Computed values

Compound  Symmetry  System  Theory  Remark  ΔEf [eV]
W2Mo2P5As3  #8  neutral Mo_{W} (next to 3 As and 4 P), 36-atom cell, from the pure elements  r2SCAN+SOC  doubtful: it includes the strain energy of another functional's geometry  -0.63